compound	symmetry	functional	CIE L*	a*	colour coordinate b*	CIE 1976 a,b chroma
LaPdSiN	P4/nmm, No. 129	r2SCAN meta-GGA	60	-2	5	5
Y2Ru2B2C	C2/m	r2SCAN meta-GGA	73	0.00	3	3
ordered Cu4Te0.5S2.5	F-43m, No. 216	r2SCAN meta-GGA	45	-11	-15	19